Computed values

Formula & Space group & Method & Remark & Result \\
\hline
Y5AgS8 & I-4 & r²SCAN & - & unit cell volume 582.1 Å³; number of atoms in the cell 28 \\
TaCuSn & P63/mmc & GGA-PBEsol & - & unit cell volume (Z = 2) 99.29 Å³; volume per atom 16.55 Å³ \\
Ti3RuCd2 & P4/mmm & GGA-PBEsol & - & unit cell volume (Z = 1) 100.6 Å³ \\
TlBCl4 & I41/amd & r²SCAN & - & unit cell volume 704.6 Å³; number of formula units Z 4 \\
CrRuTe3 & P2/m & r²SCAN+rVV10 & - & unit cell volume 1866 Å³; number of atoms in the cell 80 \\
B2 MnRh & - & GGA-PBEsol & - & unit cell volume 26.67 Å³; number of formula units Z 1 \\
AlB2-type PuB2 & P6/mmm & LDA & not the ground state & unit cell volume (Z = 1) 31.70 Å³; volume per atom 10.57 Å³ \\
zinc blende ZnS & - & r²SCAN & - & unit cell volume 156.6 Å³; number of atoms in the cell 8 \\
Na5Fe3O8 & P-1 & r²SCAN+U & - & unit cell volume 170.1 Å³; number of atoms in the cell 16 \\
IrSn2 & I4/mcm & r²SCAN & - & unit cell volume 238.2 Å³; number of atoms in the cell 12 \\
HgZnSSe & R3m & Stillinger-Weber (force field) & - & unit cell volume (hexagonal axes) 285.2 Å³; number of formula units Z 3; volume per atom 23.77 Å³ \\
KLaPdO3 & C2/m & r²SCAN & - & unit cell volume (24 atoms) 384.5 Å³ \\
corundum-type vanadium sesquioxide & - & AM05 & - & unit cell volume (hexagonal axes) 280.8 Å³; number of atoms in the cell 30; volume per atom 9.360 Å³ \\
Si2Ge3C3 & Cm & rev-vdW-DF2 & - & unit cell volume 223.7 Å³; number of atoms in the cell 16; volume per atom 13.98 Å³ \\
Cs2Ge2Cl3Br3 & Cm & r²SCAN & - & unit cell volume 686.2 Å³; number of atoms in the cell 20 \\
β-gallium nitride & - & Stillinger-Weber (force field) & - & unit cell volume (8 atoms) 91.87 Å³; volume per atom 11.48 Å³ \\
B2 NiMn & Pm-3m & HSE & - & unit cell volume (2 atoms) 25.93 Å³ \\
double perovskite strontium aluminum tantalate & Fm-3m & r²SCAN+D3(BJ) & - & unit cell volume (Z = 4) 468.0 Å³ \\
LiIn2AlSb2Te2 & P-421m & r²SCAN+rVV10 & - & unit cell volume 513.4 Å³; number of formula units Z 2; volume per atom 32.09 Å³ \\
AgLiHgSiSe4 & I-4 & r²SCAN & - & unit cell volume (Z = 2) 398.4 Å³; volume per atom 24.90 Å³ \\
Cs12Cu11O12 & C2 & r²SCAN & - & unit cell volume 1810 Å³; number of formula units Z 2 \\
InCrS2 & R3m & r²SCAN+rVV10 & - & unit cell volume (hexagonal axes, 12 atoms) 236.0 Å³ \\
Hf2TiNb3C2 & P3m1 & GGA-PBEsol & - & unit cell volume 124.1 Å³; number of formula units Z 1 \\
cubic perovskite strontium ferrate(IV) & Pm-3m & vdW-DF & - & unit cell volume (5 atoms) 59.10 Å³ \\
WAl12 & Im-3 & GGA-PBEsol & - & unit cell volume 428.7 Å³; number of formula units Z 2 \\
BiNbC2 & P63mc & r²SCAN+D3(BJ) & - & unit cell volume 152.7 Å³; number of atoms in the cell 8 \\
MgSc3GeN5 & Pm & r²SCAN & - & unit cell volume (80 atoms) 926.4 Å³ \\
Ca2Hf5O12 & P1 & GGA-PBE & - & unit cell volume (19 atoms) 242.2 Å³ \\
Mg2YSbO6 & R3 & LDA & - & unit cell volume (hexagonal axes, Z = 3) 340.7 Å³; volume per atom 11.36 Å³ \\
C11H11BrS3Si & P-1 & r²SCAN+rVV10 & - & unit cell volume (54 atoms) 656.1 Å³ \\
V2FeS4 & C2/m & GGA-PBEsol & - & unit cell volume 191.1 Å³; number of formula units Z 2 \\
Au2Ge & I41/amd & r²SCAN & - & unit cell volume 235.7 Å³; number of formula units Z 4; volume per atom 19.65 Å³ \\